First-principles data

When a Si_Sn⁰ center in GeSi₂Sn (P3̄m1) (32 atoms per supercell) is calculated with r2SCAN meta-GGA, the average outward displacement of the defect's nearest neighbors is -0.148 angstrom and the maximum atomic displacement in the host lattice is 0.184 angstrom.
When a Va_Cd⁰ center (site 4 of 6) in Cd₆SSe₇Zn₂ (P3m1) (48 atoms per supercell) is calculated with r2SCAN meta-GGA, the average outward displacement of the defect's nearest neighbors is -0.241 angstrom and the maximum atomic displacement in the host lattice is 0.275 angstrom.